DFT results

compound & space group & system & theory & remark & defect formation energy [eV] \\
\hline
orthorhombic TaNb₁₂Sb₃ & Pmmm, orthorhombic & neutral point defect Va_Nb (site 1 of 5), 32-atom supercell, elemental reference states & HSE06 & doubtful: it includes the strain energy of another functional's geometry & 4.17 \\
Sc5TiAs6 & C2/m & neutral Sc vacancy (site 2 of 3), 36-atom cell, from the pure elements & PET-MAD-S 1.6 (machine-learned potential) & - & 3.97 \\
Cu2Si & P-62m & neutral Si vacancy (site 1 of 2), 27-atom cell, Si-rich & r2SCAN & - & 0.09 \\
monoclinic MgSiAsP & Cc, monoclinic & neutral point defect Va_Si, μ_Si at the Si-rich limit & r2SCAN & ends as As on Si's site beside a vacancy of As & 2.81 \\
rhombohedral La₄Zn₂In & R3̄m, rhombohedral & neutral point defect La_Zn, 28-atom supercell, elemental reference states & PBEsol & - & 0.95 \\
monoclinic La₄IrPdTe₂ & P2/m, monoclinic & neutral point defect Cᵢ, 32-atom supercell, elemental reference states & r2SCAN & - & 1.42 \\
Ta4Mo2RuCo & R-3m & neutral Mo-on-Ta antisite (next to 3 Co, 4 Mo and 1 Ru), 32-atom cell, from the pure elements & HSE06 & doubtful: it includes the strain energy of another functional's geometry & 0.79 \\
high-temperature La₂WO₆ & - & neutral point defect Va_La, under La-rich growth conditions, 2a site at x = 0, y = 0.04, z = 0 & r2SCAN & - & 11.67 \\